Computed values

Crystal & Symmetry & System & Theory & Result \\
\hline
B$_3$AsO$_6$ & R3, no. 146 & - & diffusion Monte Carlo on cohesion (with LDA's fixed nodes) & E$_{coh}$ (DMC) 6.04 eV per atom \\
YPd$_2$B$_2$C & I4/mmm, no. 139 & - & r2SCAN & Re(ε) at 633 nm 2.6; imaginary part of the dielectric function at 633 nm 8.6 \\
KAgTe & P6$_3$/mmc, no. 194 & absolute temperature 300 K & r2SCAN+rVV10 & phonon frequency below which 50% of the heat is carried 33 cm^-1; phonon frequency below which 90% of the heat is carried 76 cm^-1 \\
La6SiSb2Te3 & C2/m & - & r2SCAN+rVV10 & Fermi-level DOS including spin-orbit effects 0.39 per eV per atom \\
ordered BaTe$_{0.5}$Se$_{0.5}$ & Pmmn, no. 59 & n-type conduction & r2SCAN + spin-orbit coupling & peak relaxation-time-normalized power factor at 300 K 10 ×10¹⁰ W/(m K² s); peak relaxation-time-normalized power factor at 600 K 29 ×10¹⁰ W/(m K² s); peak relaxation-time-normalized power factor at 900 K 51 ×10¹⁰ W/(m K² s) \\
ordered CaRhSn$_{0.5}$Si$_{0.5}$N & P2$_1$/m, no. 11 & - & r2SCAN & E$_f$ -0.8 eV per atom \\
HfSiO$_4$ & I4$_1$/amd, no. 141 & $\mathrm{Al_{Si}}$–$\mathrm{F_{O}}$ pair & HSE06 & metastable E(0/-) - E$_{VBM}$ 7.00 eV; metastable E$_{CBM}$ - E(0/-) 0.24 eV \\
FeZn3 & R-3m & - & a learned potential & ΔE from this crystal to the lowest-energy alternative found by structure search (both optimized with a machine-learned interatomic potential) -25 meV atom⁻¹ \\